DFT results

We ran r²SCAN+rVV10 on HfS2 on SnSe (remark: unreliable, as it has next to no gap) and found that its binding energy is 18.34 meV/Å², its spacing is 3.256 Å and its interface dipole is 0.527 eV.